## LiZn₂AlS₄ (I-42m, tetragonal)
PET-MAD-S 1.6+D3(BJ) (machine-learned potential) results
unit-cell volume: 307.8 Å³
number of atoms in the cell: 16